Br2Hg8O5 (P1, triclinic) | r²SCAN+rVV10 | cell volume (15 atoms): 304.8 Å³
Hg2STe (P-4m2, tetragonal) | PET-OMAD-S (machine-learned potential) | cell volume: 119.2 Å³ | number of atoms in the cell: 4
SrPt3Si (P4mm) | PBEsol | cell volume (Z = 1): 91.50 Å³
As2CuPtSr (P4/nmm, tetragonal) | PBEsol | cell volume (10 atoms): 190.5 Å³ | volume per atom: 19.05 Å³
C2MgNi3 (P6422, hexagonal) | PBE | cell volume (Z = 3): 173.7 Å³
AsMg2Ni3 (R-3m, rhombohedral) | MACE-MPA-0 (machine-learned potential) | cell volume (hexagonal axes, 18 atoms): 248.3 Å³ | volume per atom: 13.79 Å³
NbPd (P4/nmm) | MS-B86bl | cell volume: 65.64 Å³ | number of atoms in the cell: 4
Al4MoNbY (I-4m2, tetragonal) | r2SCAN | cell volume (Z = 2): 249.8 Å³
Co2NiSn2 (P3m1, trigonal) | LDA | cell volume (5 atoms): 72.41 Å³
La2PtNi (Pmc21) | r2SCAN | cell volume: 192.5 Å³ | number of atoms in the cell: 8 | volume per atom: 24.07 Å³
MgZn6V12O24 (P1) | r²SCAN+U | cell volume: 451.5 Å³ | number of formula units Z: 1
Al4AsTe3 (I4/mmm, tetragonal) | LDA | cell volume: 357.9 Å³ | number of formula units Z: 2
IrO4Ta (P21/c, monoclinic) | PBEsol | cell volume (12 atoms): 135.6 Å³
Ag2BeGeSe4 (I-42m, tetragonal) | r2SCAN | cell volume: 368.8 Å³ | number of formula units Z: 2
GeNi3O5 (R-3m, rhombohedral) | r²SCAN+U | cell volume (hexagonal axes): 2130 Å³ | number of atoms in the cell: 216
Al2SeTe (P63mc, hexagonal) | rev-vdW-DF2 | cell volume: 225.9 Å³ | number of formula units Z: 2 | volume per atom: 28.23 Å³
B2 AgZn | PBEsol | cell volume: 30.27 Å³ | number of formula units Z: 1 | volume per atom: 15.13 Å³
Si3TaTi2 (P2/m, monoclinic) | r2SCAN | cell volume: 89.35 Å³ | number of atoms in the cell: 6
AsIn2P (P3m1, trigonal) | PBE | cell volume: 112.0 Å³ | number of formula units Z: 1
B2CNi2U (I4/mmm, tetragonal) | PBEsol | cell volume: 124.2 Å³ | number of formula units Z: 2
Al5P3N2 (R3m) | PBE | cell volume (hexagonal axes, 30 atoms): 492.6 Å³
Rh2Tc (R-3m, rhombohedral) | r2SCAN | cell volume (hexagonal axes, Z = 3): 124.6 Å³ | volume per atom: 13.84 Å³
Ir2LaTi2 (I4/mmm, tetragonal) | PET-MAD-S 1.6 (machine-learned potential) | cell volume: 201.1 Å³ | number of atoms in the cell: 10
alpha-gallium germanium telluride | rev-vdW-DF2 | cell volume (hexagonal axes): 509.2 Å³ | number of formula units Z: 6
Al6As5B2N2P (P1, triclinic) | PET-OMat-S (machine-learned potential) | cell volume (Z = 1): 276.4 Å³ | volume per atom: 17.27 Å³
Mg2SeTe (Pmc21, orthorhombic) | r2SCAN | cell volume (8 atoms): 238.1 Å³
Al2CaO6Ti (P4/mmm, tetragonal) | PBEsol | cell volume (Z = 1): 95.30 Å³
GaMn2Ni (Pmma, orthorhombic) | r²SCAN+rVV10 | cell volume: 103.6 Å³ | number of atoms in the cell: 8
BaSrPb (F-43m) | HSE06 | cell volume: 571.7 Å³ | number of formula units Z: 4
Ca2Cl2S (P-3m1, trigonal) | HSE06+D3(BJ) | cell volume: 123.1 Å³ | number of atoms in the cell: 5
PtS8Sn3 (R-3m, rhombohedral) | rev-vdW-DF2 | cell volume (hexagonal axes): 812.4 Å³ | number of atoms in the cell: 36 | volume per atom: 22.57 Å³
Ag2BiHoTe4 (Pm, monoclinic) | r2SCAN | cell volume: 257.4 Å³ | number of formula units Z: 1